Simulation summary

hexagonal AgCuGa2O4 (P-6m2)
functional: PBEsol
cell volume V (8 atoms): 91.23 Å³

AgGaSeTe (I212121)
functional: LDA
cell volume V (16 atoms): 418.8 Å³
volume per atom: 26.17 Å³

tetragonal Ag3PS4 (I-42m)
functional: PBEsol
cell volume V: 332.8 Å³
number of formula units Z: 2

trigonal CdHg3Zn4Te8 (P3m1)
functional: LDA
cell volume V (16 atoms): 488.2 Å³
volume per atom: 30.51 Å³

rhombohedral Y2ZnPt3 (R-3m)
functional: MS1
cell volume V (hexagonal axes, Z = 3): 326.1 Å³
volume per atom: 18.12 Å³

orthorhombic Rb2Na2TiSe4 (C222)
functional: PBEsol
cell volume V: 605.8 Å³
number of formula units Z: 2

orthorhombic In3PAs2 (C2221)
functional: GFN1-xTB (tight binding)
cell volume V (24 atoms): 660.4 Å³
volume per atom: 27.51 Å³

trigonal Y2PTe2S (P-3m1)
functional: r2SCAN
cell volume V: 148.2 Å³
number of formula units Z: 1

triclinic Li10Fe5Cr7O26 (P1)
functional: r²SCAN+U
cell volume V: 502.1 Å³
number of atoms in the cell: 48
volume per atom: 10.46 Å³

trigonal HfZrSe3Te (P3m1)
functional: r²SCAN+D3(BJ)
cell volume V: 159.8 Å³
number of formula units Z: 1

cubic V4AlTe8 (F-43m)
functional: PBE
cell volume V (52 atoms): 1376 Å³
volume per atom: 26.47 Å³

rhombohedral Ta8MnB18 (R-3m)
functional: r2SCAN
cell volume V (hexagonal axes, Z = 3): 733.9 Å³
volume per atom: 9.060 Å³

tetragonal Na2CdGeO4 (I-42m)
functional: r2SCAN
cell volume V: 229.8 Å³
number of formula units Z: 2

tetragonal TlGaTe2 (P4/mmm)
functional: PBEsol
cell volume V (4 atoms): 112.5 Å³
volume per atom: 28.13 Å³

CoSc2SbI2 (P3m1)
functional: r²SCAN+rVV10
cell volume V (6 atoms): 162.5 Å³
volume per atom: 27.08 Å³

orthorhombic Mg3SbAs (Cmme)
functional: PBEsol+D3(BJ)
cell volume V (Z = 4): 496.6 Å³

tetragonal SrCaCu4O4 (I-4m2)
functional: r2SCAN
cell volume V: 278.4 Å³
number of formula units Z: 2

cubic Ti2CrRu (Fm-3m)
functional: TM
cell volume V (Z = 4): 228.2 Å³
volume per atom: 14.26 Å³

orthorhombic KCuF4 (Cmc21)
functional: r2SCAN
cell volume V (24 atoms): 333.6 Å³

monoclinic MnPTe3 (C2/m)
functional: rev-vdW-DF2
cell volume V: 523.9 Å³
number of formula units Z: 4

orthorhombic InGaTeSe (Ima2)
functional: r2SCAN
cell volume V: 457.9 Å³
number of formula units Z: 4

bcc Cr
functional: r2SCAN
cell volume V: 25.98 Å³
number of atoms in the cell: 2

hexagonal TmAgGe (P-62m)
functional: MACE-MPA-0 (machine-learned potential)
cell volume V (Z = 3): 182.6 Å³

L12 Ni3Pt (Pm-3m)
functional: SevenNet-l3i5 (machine-learned potential)
cell volume V: 48.60 Å³
number of formula units Z: 1